(C8H14N2)Cl2 in P-1 | r²SCAN+rVV10 | elastic tensor component C11 22.2 GPa | elastic tensor component C12 8.1 GPa | elastic tensor component C13 13.8 GPa | elastic tensor component C22 26.6 GPa | elastic tensor component C23 17.2 GPa | elastic tensor component C33 47.4 GPa
Ba₂NiPdO₅ in Cmc2₁, No. 36 | r²SCAN+U | elastic tensor component C11 211 GPa | elastic tensor component C12 48.6 GPa | elastic tensor component C13 71.3 GPa | elastic tensor component C22 95.2 GPa | elastic tensor component C23 67.1 GPa | elastic tensor component C33 126 GPa
Sr₃Ge₂Si₂ in Immm, No. 71 | DFT (r2SCAN) | elastic tensor component C44 30.1 GPa | elastic tensor component C55 28.9 GPa | elastic tensor component C66 44.7 GPa
C19H16N2O4 in P1 | r²SCAN+rVV10 | elastic tensor component C11 17.1 GPa | elastic tensor component C12 8.6 GPa | elastic tensor component C13 11.9 GPa | elastic tensor component C22 22.1 GPa | elastic tensor component C23 3.6 GPa | elastic tensor component C33 127 GPa
Pt₂ZnAl₂ in P3̄m1, No. 164 | DFT (r2SCAN) | elastic tensor component C11 236 GPa | elastic tensor component C12 122 GPa | elastic tensor component C13 116 GPa | elastic tensor component C33 264 GPa | elastic tensor component C44 72.3 GPa | elastic tensor component C14 -18.3 GPa
AsP₃O₉ in Cc, No. 9 | DFT (r2SCAN) | elastic tensor component C46 6.6 GPa
La₂Rh₂Sn in C2/c, No. 15 | DFT (r2SCAN) | elastic tensor component C11 124 GPa | elastic tensor component C12 80.1 GPa | elastic tensor component C13 70.4 GPa | elastic tensor component C22 115 GPa | elastic tensor component C23 82.3 GPa | elastic tensor component C33 122 GPa
Sr₂Ag₃Au in Cm, No. 8 | DFT (r2SCAN) | elastic tensor component C44 21.2 GPa | elastic tensor component C55 22.5 GPa | elastic tensor component C66 20.2 GPa | elastic tensor component C15 5.9 GPa | elastic tensor component C25 13.3 GPa | elastic tensor component C35 2.5 GPa
La₂ZnSi in P2₁/m, No. 11 | DFT (r2SCAN) | elastic tensor component C46 9.8 GPa
Pt₂NiAl in Cmmm, No. 65 | DFT (r2SCAN) | elastic tensor component C44 121 GPa | elastic tensor component C55 81.6 GPa | elastic tensor component C66 121 GPa
Pd(BF4)F in C2/c | r²SCAN+rVV10 | elastic tensor component C11 36.0 GPa | elastic tensor component C12 7.8 GPa | elastic tensor component C13 24.2 GPa | elastic tensor component C22 35.2 GPa | elastic tensor component C23 15.0 GPa | elastic tensor component C33 69.3 GPa
Sr₂Pd₄GaSn₃ in P4̄m2, No. 115 | DFT (r2SCAN) | elastic tensor component C11 118 GPa | elastic tensor component C12 47.0 GPa | elastic tensor component C13 75.9 GPa | elastic tensor component C33 106 GPa | elastic tensor component C66 15.1 GPa
TiSi₂ (titanium disilicide) in Pnma, No. 62 | DFT (r2SCAN) | elastic tensor component C11 193 GPa | elastic tensor component C12 97.7 GPa | elastic tensor component C13 28.8 GPa | elastic tensor component C22 284 GPa | elastic tensor component C23 58.2 GPa | elastic tensor component C33 269 GPa
Ba₃AgSb₂O₉ in P3̄m1, No. 164 | DFT (r2SCAN) | elastic tensor component C11 221 GPa | elastic tensor component C12 87.3 GPa | elastic tensor component C13 83.4 GPa | elastic tensor component C33 231 GPa | elastic tensor component C44 34.6 GPa | elastic tensor component C14 -12.9 GPa
La3Fe2Ge2N3 in I4/mmm | DFT (r2SCAN) | elastic tensor component C11 180 GPa | elastic tensor component C12 99.6 GPa | elastic tensor component C13 80.6 GPa | elastic tensor component C33 262 GPa | elastic tensor component C44 69.7 GPa | elastic tensor component C66 72.0 GPa
InAl7N8 in Cm | DFT (r2SCAN) | elastic tensor component C44 117 GPa | elastic tensor component C55 108 GPa | elastic tensor component C66 107 GPa | elastic tensor component C15 1.1 GPa | elastic tensor component C25 2.6 GPa | elastic tensor component C35 1.1 GPa
SrCdGe in Pnma | DFT (r2SCAN) | elastic tensor component C11 87.2 GPa | elastic tensor component C12 19.1 GPa | elastic tensor component C13 29.8 GPa | elastic tensor component C22 98.9 GPa | elastic tensor component C23 45.6 GPa | elastic tensor component C33 67.6 GPa
AgZrF₆ in P1̄, No. 2 | DFT (r2SCAN) | elastic tensor component C24 -8.5 GPa | elastic tensor component C25 7.3 GPa | elastic tensor component C26 -1.3 GPa | elastic tensor component C34 8.2 GPa | elastic tensor component C35 -3.2 GPa | elastic tensor component C36 -2.6 GPa
Al₂SnO₅ in Cmcm, No. 63 | DFT (r2SCAN) | elastic tensor component C44 86.1 GPa | elastic tensor component C55 117 GPa | elastic tensor component C66 69.8 GPa
Nb4CoNi in I422 | DFT (r2SCAN) | elastic tensor component C11 307 GPa | elastic tensor component C12 174 GPa | elastic tensor component C13 140 GPa | elastic tensor component C33 340 GPa | elastic tensor component C44 68.4 GPa | elastic tensor component C66 32.6 GPa
K₃LiSi₄ in Pnma, No. 62 | DFT (r2SCAN) | elastic tensor component C11 37.2 GPa | elastic tensor component C12 11.7 GPa | elastic tensor component C13 11.3 GPa | elastic tensor component C22 34.5 GPa | elastic tensor component C23 13.7 GPa | elastic tensor component C33 34.1 GPa
Ti3Mn2Ru in P4/mmm | DFT (r2SCAN) | elastic tensor component C11 238 GPa | elastic tensor component C12 28.6 GPa | elastic tensor component C13 38.3 GPa | elastic tensor component C33 226 GPa | elastic tensor component C44 69.3 GPa | elastic tensor component C66 76.4 GPa
Sc₆As₂P₃Te in C2/m, No. 12 | DFT (r2SCAN) | elastic tensor component C46 -8.0 GPa
CsCr₅Te₈ in C2/m, No. 12 | r²SCAN+rVV10 | elastic tensor component C46 5.4 GPa
Sr3CaMg in C2/m | DFT (r2SCAN) | elastic tensor component C46 -1.0 GPa
Sr₂PdZn₄Ga₃ in P4̄m2, No. 115 | DFT (r2SCAN) | elastic tensor component C11 112 GPa | elastic tensor component C12 26.0 GPa | elastic tensor component C13 51.4 GPa | elastic tensor component C33 97.8 GPa | elastic tensor component C44 27.4 GPa | elastic tensor component C66 22.4 GPa
V₅Cr₄Co in P4/mmm, No. 123 | DFT (r2SCAN) | elastic tensor component C11 297 GPa | elastic tensor component C12 84.1 GPa | elastic tensor component C13 78.0 GPa | elastic tensor component C33 296 GPa | elastic tensor component C44 51.1 GPa | elastic tensor component C66 50.6 GPa
Sr₂Zn(SeO₃)₃ in P1̄, No. 2 | DFT (r2SCAN) | elastic tensor component C44 26.0 GPa | elastic tensor component C55 30.4 GPa | elastic tensor component C66 24.9 GPa | elastic tensor component C14 4.8 GPa | elastic tensor component C15 -4.6 GPa | elastic tensor component C16 -0.3 GPa
Ru₂VIn in P4/mmm, No. 123 | DFT (r2SCAN) | elastic tensor component C11 342 GPa | elastic tensor component C12 174 GPa | elastic tensor component C13 168 GPa | elastic tensor component C33 268 GPa | elastic tensor component C44 106 GPa | elastic tensor component C66 110 GPa
Ca₃Al₂Si₃ in Cmcm, No. 63 | DFT (r2SCAN) | elastic tensor component C44 35.5 GPa | elastic tensor component C55 50.6 GPa | elastic tensor component C66 30.7 GPa
VO₂F (vanadium dioxyfluoride) in Cc, No. 9 | DFT (r2SCAN) | elastic tensor component C44 66.4 GPa | elastic tensor component C55 31.0 GPa | elastic tensor component C66 64.4 GPa | elastic tensor component C15 -11.5 GPa | elastic tensor component C25 -0.8 GPa | elastic tensor component C35 -13.9 GPa
Hf₃MnRh₂ in P4/mmm, No. 123 | DFT (r2SCAN) | elastic tensor component C11 275 GPa | elastic tensor component C12 156 GPa | elastic tensor component C13 121 GPa | elastic tensor component C33 325 GPa | elastic tensor component C44 63.0 GPa | elastic tensor component C66 71.9 GPa